Tb2O(SeO3)2 in P42/ncm, (100) surface by r²SCAN (remark: 4f levels left out) → surface ionization potential 7.41 eV
Fe4SbAs in Imma by PBEsol → atomic volume 13.9 A^3/atom
Ca4AuCu in I422 by PET-MAD-S 1.6 (machine-learned potential) → compression modulus 34 GPa
ZnInAlSe4 in I-4 by r2SCAN+rVV10 shifted to the HSE06 gap → refractive index at 589 nm (E ⊥ c) 2.70, refractive index at 589 nm for light polarized along c 2.68
monoclinic HfO2 in P21/c, La on Hf's site next to S on O's site by r²SCAN (remark: a level of La_Hf–S_O may be missing) → (-1/+1) charge transition level above the VBM 1.51 eV
CsCo4As4 in Cmmm, double counting: fixed, bands: r2scan, kelvin: 600, wavelength: 5000 by r2SCAN+DMFT at 600 K with no U on the anions and a fixed double counting → E_g from paramagnetic DMFT optics 0.0 eV, R(5000 nm) from DMFT 68 %, absorption coefficient at a wavelength of 5000 nm from dynamical mean-field theory 21.0 per μm, ratio of DMFT to DFT optical spectral weight up to 0.5 eV 98 %, α_sol (flat surface, DMFT) 58 %, light transmittance τ_v (metal film, thickness 10 nm, DMFT) 42 %
Ru2HfIn in P4/mmm by r²SCAN → calculated E_g 0.00 eV
BeAg2GeTe3Se in P1, +3% biaxial strain in the (001) plane by HSE06 → lowest zone-centre optic mode frequency (negative when imaginary) 29.02 1/cm
Rh2Co3 in Fmmm by PBEsol → ΔE_f 0.26 eV per atom
Ba3Ag3In2 in Cmcm by r²SCAN → partial DOS of Ba 5d states at E_F per eV and Ba atom 0.83, partial DOS of Ag 4d states at E_F per eV and Ag atom 0.044, partial DOS of In 5s states at E_F per eV and In atom 0.042, partial DOS of In 5p states at E_F per eV and In atom 1.01
LaH3 in P63/mmc by revM06 → calculated E_g 2.65 eV; vs experimental value: LaH3 (Fm-3m): optical gap = 1.87 eV
BiSbTe in Pnma, T/K = 600 by r2SCAN+rVV10 → median phonon group velocity (heat-carrying modes, minimum-κ direction) 0.86 km s⁻¹, median τ_ph (heat carriers, lowest-κ direction) 12 ps
Sc8Ge3Te4S in R-3m by r²SCAN → bare conduction-electron plasma energy E_p 3.07 eV, minimum unscreened plasma energy over polarizations 2.56 eV, ħω of the lowest plasmon 16.71 eV, total solar absorptance of an opaque surface 59 %, VLT (10 nm film) 38 %, spectral width of the indefinite-permittivity range 0.00 eV
LaGaIn2O6 in R-3 by G0W0+BSE → refractive index at λ = 589 nm from the Bethe–Salpeter equation 2.035
Sc4IrPd2Sn in R-3m by r²SCAN → compression modulus 117 GPa
ZrTc2 in P63/mmc by r²SCAN → Re(ε) at 633 nm -9.4, ε″(633 nm) 36
Sr2MnO3Br in P4/nmm by r2SCAN+U+rVV10 → ε_2^inter(0.5 eV) 3.6, ε_2^inter(0.75 eV) 2.0, ε_2^inter(1 eV) 2.0, ε_2^inter(1.25 eV) 2.2, ε_2^inter(1.5 eV) 1.0, ε_2^inter(2 eV) 0.91
CaC2O4·3H2O in P-1 by r2SCAN+rVV10 → electron effective mass at 26° from [1−1−1] 5.3 m0, electron effective mass at 21° from [01−1] 7.6 m0, electron effective mass along a direction 16° from [100] 17 m0
CrNiP in P-62m by r²SCAN → Cr-site V_zz 1.01 ×10²¹ V/m², Cr-site field-gradient asymmetry parameter 0.46, magnitude of C_Q(Cr) 3.67 MHz, highest ν_NQR(Cr) 1.90 MHz, Ni-site V_zz 1.21 ×10²¹ V/m², Ni-site field-gradient asymmetry parameter 0.21
CrB-type ScSi in Cmcm, Ca on the Sc site, 1 out of 14 by HSE06 → substitutional energy 1.38 eV
TaO2(100)/hexagonal CuAlO2(11-20) junction by r2SCAN+rVV10 (remark: this method failed a lab check: work of separation) → W_sep 1.58 J/m^2
CaLa2SnO6 in R-3, (11-20) face by r²SCAN → surface energy 1.03 J/m^2
Na2AgSnCl8 in P-1 by r2SCAN+rVV10 → ΔE_f -1.34 eV per atom
Ca2VO3 in Immm by r2SCAN+U → F_vib(50 K) 58 meV/atom, F_vib(100 K) 58 meV/atom, F_vib(200 K) 50 meV/atom, F_vib(298 K) 35 meV/atom, F_vib(600 K) -51 meV/atom, F_vib(1000 K) -221 meV/atom
Ni5GaP in P4/mmm, -1% biaxial strain in the (100) plane by r²SCAN → atomic volume 11.1 A^3/atom
Sr5ZnGa6S15 in Ama2 by r²SCAN → effective electron mass in the a direction 0.25 m0, m_e* along c 0.42 m0, electron effective mass along [010] 0.75 m0
C14H13NO7 in P21 by r2SCAN+rVV10 → N 2p orbital occupancy per atom 1.9, centre of gravity of the occupied N 2p states with respect to the top of the valence band -7.58 eV
amorphous In45Sn29Ga26 oxide by r2SCAN with HSE06's shift (remark: a learned potential made the glass) → n at 633 nm 2.078
SnF4 in I4/mmm, Ga on the Sn site by r2SCAN+rVV10 with HSE06 band edges (remark: further charges may be stable) → number of unpaired electrons (q = 0) 1, number of unpaired electrons (q = -1) 0.00
Pd3S in R32, (10-11) face by r²SCAN → workfunction 4.92 eV
MgV2O6 in C2/c, T/K = 300 by r²SCAN → cubic anharmonic force as a percentage of the harmonic force at classical thermal displacements 16, percentage of the inverse lifetime of heat-carrying phonons due to four-phonon collisions 24, tunnelling contribution as a percentage of thermal conductivity 14
W7Mo in Im-3m by r²SCAN → single-axis rms displacement u_rms (W, 0 K) 0.025 Å, single-axis rms displacement u_rms (Mo, 0 K) 0.029 Å